Computed values

formula & space group & functional & E_hull [meV/atom] & cohesive energy (E_coh) [eV/atom] & density ρ [g/cm^3] & spin-orbit-corrected formation energy per atom [eV/atom] \\
\hline
Cs₂PtF₆ & Fm3̄m, #225 & r2SCAN & 0.0 & 3.77 & 5.18 & -2.419 \\